DFT results

[DFT (r2SCAN)] Sr3Pd2Zn9 (Immm, #71): states at the Fermi level per eV per atom of its element (Sr 4d) = 0.69, states at the Fermi level per eV per atom of its element (Pd 4d) = 0.18, states at the Fermi level per eV per atom of its element (Zn 3d) = 0.007
[DFT (r2SCAN)] La2Ag4GaAl3 (P-4m2, #115): states at the Fermi level per eV per atom of its element (La 5d) = 1.25, states at the Fermi level per eV per atom of its element (La 4f) = 0.092, states at the Fermi level per eV per atom of its element (Ag 4d) = 0.093, states at the Fermi level per eV per atom of its element (Ga 4s) = 0.042, states at the Fermi level per eV per atom of its element (Ga 4p) = 0.43, states at the Fermi level per eV per atom of its element (Al 3p) = 0.69